{"compound": "Cu2CoSeO6", "space_group": "P-1", "method": "HSE06 hybrid DFT", "sizes of the largest moments within atomic spheres (Co) [μB]": 2.57, "sizes of the largest moments within atomic spheres (Cu) [μB]": 0.74}
{"compound": "InAs2Se6", "space_group": "C2/c", "method": "r2SCAN+rVV10", "bulk modulus [GPa]": 15}
{"compound": "Ba2Ni3N2", "space_group": "Aea2", "method": "r2SCAN meta-GGA", "volume [Å³/atom]": 19}
{"compound": "Ga1 Mn1", "space_group": "C2/m, monoclinic", "method": "r2SCAN meta-GGA", "elastic constant (C11) [GPa]": 171, "elastic constant (C12) [GPa]": 44.2, "elastic constant (C13) [GPa]": 35.8, "elastic constant (C22) [GPa]": 169, "elastic constant (C23) [GPa]": 74.2, "elastic constant (C33) [GPa]": 192}